monoclinic Cd8 Nb1 P32 Si16 Zn7 (space group C2, #5) by DFT-r2SCAN → cell volume V (128 atoms) 2583 Å³
K2NaCrF6 (space group Fm-3m) by BLYP → cell volume V (40 atoms) 598.3 Å³
monoclinic Ba6 N3 Te1 (space group P2_1/m, #11) by r²SCAN+rVV10 → cell volume V 659.2 Å³, number of atoms in the cell 20
orthorhombic La2 S1 Se2 (space group Pnma, #62) by r²SCAN+rVV10 → cell volume V 539.6 Å³, number of formula units Z 4
rhombohedral Cs1 S2 Sm1 (space group R-3m, #166) by r²SCAN+rVV10 → cell volume V (hexagonal axes, Z = 3) 359.2 Å³
monoclinic In23 Se28 (space group Cm, #8) by r²SCAN+rVV10 → cell volume V (Z = 2) 2642 Å³
trigonal Ir1 P1 Th1 (space group P3m1, #156) by DFT-PBEsol → cell volume V (Z = 1) 58.14 Å³
orthorhombic Ba1 Cl3 Tl1 (space group Pnma, #62) by DFT-PBE → cell volume V 694.6 Å³, number of atoms in the cell 20
tetragonal P1 Pt3 Sr1 (space group P4mm, #99) by DFT-PBEsol → cell volume V (5 atoms) 89.61 Å³
tetragonal Al1 W2 (space group P4_2/mnm, #136) by EAM (force field) → cell volume V 494.3 Å³, number of atoms in the cell 30
HfZr3CN2 (space group Imm2) by DFT-r2SCAN → cell volume V (14 atoms) 196.7 Å³, volume per atom 14.05 Å³
In3S4 (space group C2/m) by r²SCAN+D4 → cell volume V (Z = 2) 319.6 Å³
rhombohedral Al1 Ga1 O3 (space group R32, #155) by RPBE → cell volume V (hexagonal axes) 289.6 Å³, number of formula units Z 6, volume per atom 9.654 Å³
NbMoO5 (space group P4/nmm) by mBEEF → cell volume V (14 atoms) 201.0 Å³
CoPt3Ni2 (space group C2/m) by SevenNet-l3i5 (machine-learned potential) → cell volume V 163.0 Å³, number of formula units Z 2
KLi2BN2 (space group I4/mmm) by RPBE → cell volume V (12 atoms) 151.5 Å³
TaTe4 (space group P4/mcc) by PET-MAD-S 1.6 (machine-learned potential) → cell volume V (Z = 2) 302.9 Å³, volume per atom 30.29 Å³
W2S3Te (space group C2/m) by PET-MAD-S 1.6+D3(BJ) (machine-learned potential) → cell volume V 474.3 Å³, number of formula units Z 4
hexagonal Mg1 Pb1 Se1 Te1 (space group P6_3mc, #186) by DFT-PBEsol → cell volume V 250.3 Å³, number of atoms in the cell 8
monoclinic F4 Li1 Mn1 (space group P2/c, #13) by r²SCAN+rVV10 → cell volume V (Z = 2) 125.4 Å³
tetragonal Al1 Ca2 Li1 O4 (space group I-42m, #121) by AM05 → cell volume V (Z = 2) 225.0 Å³
trigonal H6 Na1 Rb2 Rh1 (space group P-3m1, #164) by MACE-MPA-0 (machine-learned potential) → cell volume V (10 atoms) 173.8 Å³, volume per atom 17.38 Å³
rhombohedral Al1 C1 Cr2 (space group R3m, #160) by DFT-r2SCAN → cell volume V (hexagonal axes) 131.0 Å³, number of atoms in the cell 12, volume per atom 10.91 Å³
orthorhombic Ge1 Ho1 Pt1 (space group Pnma, #62) by DFT-r2SCAN → cell volume V (12 atoms) 228.5 Å³